Simulation summary

compound	symmetry	case	functional	remark	highest-frequency Γ mode without LO–TO splitting [cm-1]
matlockite-type SrFI	-	-	PBEsol	without LO-TO splitting	289
SnP₂S₆	R3, rhombohedral	-	r2SCAN+rVV10	without LO-TO splitting	565
MgCuBi	F4̄3m, cubic	in the MgCuSn lattice	PBEsol	without LO-TO splitting	230
CsNa₂P	Fm3̄m, cubic	-	r2SCAN+rVV10	without LO-TO splitting	147